Within r2SCAN, YMgPt2Ga2 (space group P-3m1) is found to have a real part of the relative permittivity at 633 nm of -7.1 and an imaginary permittivity ε″ at 633 nm of 8.9.